First-principles data

Ba₂GaSnN (#11) | HSE06 hybrid DFT | computed bandgap energy: 0.11 eV
Ni₆Zn₅Ge (#65) | r2SCAN meta-GGA | computed bandgap energy: 0.00 eV